DFT results

When KMn(CN)3 (space group P21/c) is calculated with DFT-r2SCAN, the isochoric molar heat capacity at 50 K is 37.6 J/(mol K), the isochoric molar heat capacity at 100 K is 76.0 J/(mol K), the isochoric molar heat capacity at 200 K is 122.4 J/(mol K), the isochoric molar heat capacity at 298 K is 145.6 J/(mol K), the isochoric molar heat capacity at 600 K is 170.4 J/(mol K) and the isochoric molar heat capacity at 1000 K is 184.0 J/(mol K).
When Sc7Mg2 (space group P-31m) is calculated with DFT-r2SCAN, the energy above hull (E_hull) is 66 meV per atom, the cohesive energy is 3.47 eV atom⁻¹, the electronic density of states at the Fermi level N(EF) is 0.89 per eV per atom, the band-structure Sommerfeld coefficient γ_band is 18.90 mJ/(mol K²) and the mass density is 2.72 g cm⁻³.
When Ti2Ge3Si (space group C2221) is calculated with DFT-r2SCAN, the vibrational entropy at 50 K is 9.0 J/(mol K), the vibrational entropy at 100 K is 43.8 J/(mol K), the vibrational entropy at 200 K is 114.6 J/(mol K), the vibrational entropy at 298 K is 166.8 J/(mol K), the vibrational entropy at 600 K is 266.4 J/(mol K) and the vibrational entropy at 1000 K is 342.0 J/(mol K).
We ran DFT-r2SCAN on W2IrRh (space group Cmmm) and found that its minimum optical phonon frequency ω_min at the Γ point (imaginary modes negative) is 78.92 1/cm, its αV/3 (300 K) is 6.185 ppm/°C, its Grüneisen coefficient at a temperature of 300 K is 2.331, its molar heat capacity at constant pressure and 300 K is 97.76 J/(mol K) and its entropy (298.15 K) is 138.44 J/(mol K).